orthorhombic Er$_3$Ga$_8$Rh$_3$ [Immm] by DFT-r2SCAN → mean Bader charge (Er) 1.61 e, mean Bader charge (Rh) -0.98 e, mean Bader charge (Ga) -0.24 e
monoclinic K$_3$Pb$_2$S$_6$Ta [C2/m] by r2SCAN+rVV10 → theoretical band gap 1.38 eV
SrHgGa2Cl8 [R-3] by r2SCAN+rVV10 → energy above hull 70 meV/atom, cohesive energy 3.22 eV/atom, density 3.47 g/cm³, formation energy with spin-orbit coupling -1.608 eV/atom
orthorhombic Al$_4$Ca$_2$CuIr [Amm2] by DFT-r2SCAN → nearest neighbours (Cu–Al) 2.50 Å, nearest neighbours (Ir–Al) 2.53 Å, nearest neighbours (Ca–Ir) 2.89 Å, nearest neighbours (Ca–Cu) 2.90 Å
monoclinic AcBi$_3$S$_6$ [P2$_1$/m], V$_{Ac}$, in the growth environment that most promotes this defect by r2SCAN+rVV10 with HSE06 band edges (remark: further charges may be stable) → formation energy with Fermi level in mid gap 1.60 eV
L21 GaHfPd$_2$ by OFR2 → volume 15.9 Å³/atom
hexagonal In$_3$La$_3$Pd$_2$Pt [P$\bar{6}$2m] by DFT-r2SCAN → interband ε2 (3 eV) 12, interband ε2 (5 eV) 7.7
hexagonal Cr$_3$N [P6$_3$22], under biaxial strain of -1.5% in the (0001) plane by PET-OMat-S (machine-learned potential) → lowest optical phonon at the zone centre (negative if imaginary) 127.7 cm⁻¹
CsKAuP [P21/m] by DFT-HSE06 → theoretical band gap 1.38 eV
orthorhombic Al$_5$BaCo$_2$ [Immm] by DFT-r2SCAN (remark: metallic, and in good metals electrons carry most of the heat) → bulk over shear modulus 1.24, longitudinal sound speed 5.37 km/s, transverse sound speed 3.35 km/s, mean sound speed 3.69 km/s, Debye temperature 414 K, minimum lattice thermal conductivity 0.95 W/(m K)
trigonal Li$_2$Pt(OH)$_6$ (lithium hexahydroxyplatinate) [P$\bar{3}$] by r2SCAN+rVV10 → mean on site force constant (Li) 51 N/m, mean on site force constant (Pt) 777 N/m, mean on site force constant (O) 401 N/m, mean on site force constant (H) 266 N/m
monoclinic CaGe$_7$N$_{10}$ [Pc] by DFT-r2SCAN → electron mass (along [101]) 0.28 m_e, electron mass (at 20° from [10−1]) 0.30 m_e, electron mass (along b) 0.32 m_e
alpha-AlF3 [R-3c] by DFT-r2SCAN → nearest neighbours (Al–F) 1.80 Å
monoclinic O$_8$Ta$_2$Zn$_3$ [C2/c], evaluated at temperature T = 600 K by DFT-r2SCAN → median free path (heat carriers) 40 nm, median speed (heat carriers) 2.4 km/s, median lifetime (heat carriers) 13 ps
orthorhombic O$_5$TeTlV [Pna2$_1$] by r2SCAN shifted to the HSE06 gap → refractive index at 589 nm (along a) 2.37, refractive index at 589 nm (along b) 2.30, refractive index at 589 nm (along c) 2.44
triclinic Bi$_2$O$_{21}$S$_6$ [P$\bar{1}$], Cl$_{O}$, Wyckoff position 2i (0.23, 0.7, 0.03) by DFT-HSE06 → transition level above valence band (+1/-1) 3.25 eV, transition level below conduction band (+1/-1) 2.77 eV